Computed values

Formula & Space group & Case & Theory & Remark & Result \\
\hline
α-B$_{2}$O$_{3}$ & #152 & -1.5% uniaxial strain along [0001] & GLLB-SC & doubtful: the result may have an error that comes from the set-up or the analysis & conduction-band effective mass 2.14 m_0 \\
monoclinic Ag$_{6}$Te$_{2}$Se & #12 & - & r2SCAN + spin-orbit coupling & The undoped crystal's own electrons and holes change the coefficient by 10 μV/K or more up to 10¹⁹ per cm³ at 300 K, up to 10²⁰ at 600 K and up to 10²⁰ at 900 K, and the second set's often at heavier doping and lower temperature too. Those values, of which some even have their sign reversed, hang on the gap, and on giving electrons and holes the same relaxation time. r2SCAN usually makes a gap too narrow. HSE06 gives these bands a gap of 0.07 eV & undoped Seebeck coefficient along the third-best conducting direction at room temperature -42 μV K⁻¹; undoped Seebeck coefficient along the third-best conducting direction at 600 K -33 μV K⁻¹; undoped Seebeck coefficient along the third-best conducting direction at 900 K -57 μV K⁻¹ \\
trigonal CrW$_{2}$Se$_{4}$Te$_{2}$ & #156 & at 4 GPa & BEEF-vdW & - & calculated lowest direct band-gap energy E$_{dir}$ 0.725 eV \\
orthorhombic Pt$_{6}$Co$_{5}$Fe & #71 & - & r2SCAN + spin-orbit coupling & - & spin-only saturation magnetization μ₀M_s 1.15 T \\
orthorhombic AlCu$_{3}$Ca$_{4}$ & #25 & - & optB88-vdW & - & N(E) within ~0.4 eV of E$_{F}$ 0.670 states/eV per atom \\
TaSe2 & Fmm2 & - & DFT-HSE06 & - & maximum absolute local magnetic moment on Ta (atomic-sphere integration) 0.45 μB \\
hexagonal Ti$_{2}$Zr$_{6}$Hf & #191 & - & DFT-r2SCAN & - & principal EFG component V$_{zz}$ at the Hf site -4.79 ×10²¹ V/m²; η$_{Q}$(Hf) 0.00; abs(C$_{Q}$) for Hf 390 MHz; highest Hf NQR frequency 83.6 MHz; principal EFG component V$_{zz}$ at the Zr site -6.21 ×10²¹ V/m²; η$_{Q}$(Zr) 0.40 \\
A-site-ordered perovskite V$_{4}$Mn$_{3}$CaO$_{12}$ & - & - & DFT-r2SCAN & - & saturation magnetic polarisation J$_{s}$ 1.10 T; degree of spin polarisation at the Fermi energy 100 % \\
LaAl$_{0.25}$Sc$_{0.75}$O$_{3}$/Ba$_{0.5}$Ca$_{0.5}$HfO$_{3}$ heterojunction, (001) orientation, at the in-plane lattice constant of Ba$_{0.5}$Ca$_{0.5}$HfO$_{3}$ & - & - & a dielectric-dependent hybrid + spin-orbit coupling & - & valence band discontinuity ΔE$_{v}$ (positive if higher in LaAl$_{0.25}$Sc$_{0.75}$O$_{3}$) 0.592 eV; calculated E$_{g}$(LaAl$_{0.25}$Sc$_{0.75}$O$_{3}$) 6.193 eV; calculated E$_{g}$(Ba$_{0.5}$Ca$_{0.5}$HfO$_{3}$) 6.051 eV \\
Ga4Se5S & Cm & - & HLE17 & - & conduction-band effective mass 0.34 m_0 \\
cubic Cd$_{3}$MgTe$_{4}$ & #215 & - & r2SCAN+rVV10 & - & average vibrational frequency of the magnesium atoms 229 cm⁻¹; average vibrational frequency of the cadmium atoms 95 cm⁻¹; average vibrational frequency of the tellurium atoms 104 cm⁻¹ \\
Al0.125Ga0.875As/In0.125Al0.875As on GaAs(001) & - & - & HSE06 + spin-orbit coupling & - & conduction band discontinuity ΔE$_{c}$ (positive if higher in In$_{0.125}$Al$_{0.875}$As) 0.069 eV; valence band discontinuity ΔE$_{v}$ (positive if higher in Al$_{0.125}$Ga$_{0.875}$As) 0.360 eV; calculated E$_{g}$(Al$_{0.125}$Ga$_{0.875}$As) 1.439 eV; calculated E$_{g}$(In$_{0.125}$Al$_{0.875}$As) 1.869 eV \\